Calculated properties

[r²SCAN+rVV10] C₁₁H₁₄N₂O₄ (space group P1̄): number of 2p electrons per carbon atom in filled states = 2.8, VBM-referenced center of mass of the occupied C 2p partial DOS = -4.74 eV, number of 1s electrons per hydrogen atom in filled states = 0.6, VBM-referenced center of mass of the occupied H 1s partial DOS = -4.99 eV, number of 2p electrons per oxygen atom in filled states = 4.5, VBM-referenced center of mass of the occupied O 2p partial DOS = -4.52 eV
[DFT-r2SCAN] Hf5TaRu4 (space group P4/mmm): average Bader charge of Hf = 1.42 e, average Bader charge of Ta = -0.75 e, average Bader charge of Ru = -1.59 e
[DFT-HSE06] MoSi2-type Al₂Fe: computed energy band gap = 1.19 eV
[r²SCAN+rVV10] tetragonal PbTiO₃(210) covered by Cr(110): d_min (film–substrate) = 1.98 angstrom, interface dipole potential step ΔV = 1.45 eV